Calculated properties

When trigonal KInCl3 (P312, No. 149) is calculated with r²SCAN, the cell volume V (10 atoms) is 359.8 Å³.
When tetragonal ZrPtSi (P4_222, No. 93) is calculated with PET-OMAD-S (machine-learned potential), the cell volume V (12 atoms) is 227.3 Å³.
When monoclinic Na5GaGe2 (P2_1/m, No. 11) is calculated with r²SCAN, the volume of the unit cell (Z = 2) is 420.5 Å³.
We ran r²SCAN+rVV10 on monoclinic K3Sm2ErSe6 (C2/m, No. 12) and found that its unit cell volume is 697.4 Å³ and its number of formula units Z is 2.
When hexagonal Sr3ZnGa3Si2 (P-62m, No. 189) is calculated with PBEsol+D3(BJ), the unit-cell volume (Z = 1) is 193.9 Å³.
We ran GGA-PBE on hexagonal Fe2Re (P6_3/mmc, No. 194) and found that its volume of the unit cell is 141.6 Å³ and its number of formula units Z is 4.
When cubic Rb2CoF6 (Fm-3m, No. 225) is calculated with CHGNet 0.3.0 (machine-learned potential), the cell volume is 638.2 Å³ and the number of formula units Z is 4.
When hexagonal WMoC2 (P-6m2, No. 187) is calculated with r²SCAN, the volume of the conventional unit cell is 41.52 Å³ and the number of atoms in the cell is 4.
When tetragonal La2Ru4GeSb3 (P-4m2, No. 115) is calculated with GGA-PBEsol, the unit cell volume is 204.8 Å³ and the number of formula units Z is 1.
When hexagonal Zr4CdC3 (P6_3/mmc, No. 194) is calculated with GGA-PBEsol, the volume of the unit cell is 245.5 Å³ and the number of atoms in the cell is 16.
When Ca2SnS3 (P21/c) is calculated with HSE06, the volume of the unit cell is 575.5 Å³ and the number of formula units Z is 4.
We ran r²SCAN on tetragonal Y2Mg2Ag (I4/mmm, No. 139) and found that its unit cell volume is 253.7 Å³, its number of formula units Z is 2 and its volume per atom is 25.37 Å³.
When tetragonal LiAgIn2Se4 (I-4, No. 82) is calculated with HSE06, the conventional cell volume (Z = 2) is 437.1 Å³.
When tetragonal chromic arsenate (I4_1md, No. 109) is calculated with PBE+U, the conventional cell volume is 239.8 Å³, the number of atoms in the cell is 24 and the volume per atom is 9.990 Å³.
When tetragonal Cd2TeS (P-4m2, No. 115) is calculated with r²SCAN, the volume of the unit cell is 120.1 Å³, the number of formula units Z is 1 and the volume per atom is 30.02 Å³.
We ran r²SCAN+D4 on rhombohedral LiB2C2 (R-3m, No. 166) and found that its volume of the unit cell (hexagonal axes) is 124.7 Å³ and its number of formula units Z is 3.
When rhombohedral NiAg2Cu4 (R3m, No. 160) is calculated with GGA-PBEsol, the cell volume (hexagonal axes, Z = 3) is 269.9 Å³ and the volume per atom is 12.85 Å³.
We ran GGA-PBE on monoclinic Cd2TeSe (Cm, No. 8) and found that its volume of the conventional unit cell (16 atoms) is 522.4 Å³.
When orthorhombic GeIn2S2Te2 (Imm2, No. 44) is calculated with r²SCAN, the unit cell volume (Z = 2) is 367.1 Å³ and the volume per atom is 26.22 Å³.
We ran r²SCAN+rVV10 on NaLi2WO3F3 (P21/m) and found that its cell volume V is 228.2 Å³, its number of atoms in the cell is 20 and its volume per atom is 11.41 Å³.
We ran r²SCAN on trigonal Sc5Hg4B8 (P-3m1, No. 164) and found that its unit cell volume (17 atoms) is 231.9 Å³ and its volume per atom is 13.64 Å³.
When monoclinic W3CuAl2 (P2/m, No. 10) is calculated with r²SCAN, the unit cell volume (6 atoms) is 88.70 Å³.
We ran MACE-MPA-0+D3(BJ) (machine-learned potential) on orthorhombic C2N2Se (Cmce, No. 64) (remark: doubtful: it relaxed to a cell whose proportions differ from the given one's by over 8%) and found that its unit cell volume (40 atoms) is 878.0 Å³ and its volume per atom is 21.95 Å³.
We ran r²SCANh on monoclinic LiNbO2F2 (Pc, No. 7) and found that its unit cell volume is 136.0 Å³ and its number of atoms in the cell is 12.